DFT results

Q: What does PET-OMAD-S (machine-learned potential) give for B2 W₀.₅Mo₀.₅ (WMo) [Pm-3m]?
A: The linear CTE α_avg (300 K) is 5.428 ppm/°C, the thermodynamic Grüneisen parameter γth at 300 K is 1.809, the isobaric heat capacity at 300 K is 47.32 J/(mol K) and the standard entropy at 298.15 K is 62.78 J/(mol K).

Q: What does r2SCAN, harmonic, at constant volume give for Cd₄B₆O₁₃ [I-43m] (element: Cd)?
A: The molar heat capacity at constant volume at 298 K (harmonic, r²SCAN) is 336 J/(mol K).